TiO(SeO₃) (C2/m) / r2SCAN+D4 / static dielectric constant κ 29
Lu₂TeSeH₂ (P6̄m2), 1 + 1 superlattice / DFT (PBEsol) (remark: doubtful) / static dielectric constant κ 16
ZrMo₂O₈ (zirconium(IV) molybdate) (C2/c), +2% uniaxial strain along [100], other dimensions held / r2SCAN meta-GGA / static dielectric constant κ 15
K₂C₃O₃N₃H (dipotassium hydrogen cyanurate) (Cmcm) / r2SCAN meta-GGA / static dielectric constant κ 6
NaVCl₆ (R3̄) / DFT (PBEsol) (remark: doubtful) / static dielectric constant κ 12
MnAl₂TeO₈ (Cmmm) / r2SCAN+U and HSE06 / static dielectric constant κ 13
orthorhombic copper metagermanate / r2SCAN+rVV10 and HSE06 / static dielectric constant κ 7
Mg₄B₆O₁₂S (I4̄3m) / r2SCAN meta-GGA / static dielectric constant κ 8
MgHfF₆ (C2/m), on the lattice of MgTiF6 / DFT (PBEsol) / static dielectric constant κ 6
Ag₂AlBTeSe₃ (P1) / DFT (PBEsol) (remark: doubtful) / static dielectric constant κ 11
Zn(IO₃)₂ (zinc iodate) (P2₁) / r2SCAN meta-GGA / static dielectric constant κ 8
Ta₂O₅ (ditantalum pentoxide) (Pmmn) / r2SCAN meta-GGA / static dielectric constant κ 39 [experimental value: Ta2O5 (phase not stated): static permittivity = 27 (293 K)]
ScVO₄ (scandium orthovanadate) (Cmcm) / r2SCAN meta-GGA / static dielectric constant κ 13
Sr(BrO₃)₂·H₂O (C2/c) / r2SCAN meta-GGA / static dielectric constant κ 9
Cs₂La₂ZnCdSe₆ (Amm2) / r2SCAN meta-GGA / static dielectric constant κ 11
Li₂NiO₃ (C2/m) / r2SCAN+U / static dielectric constant κ 16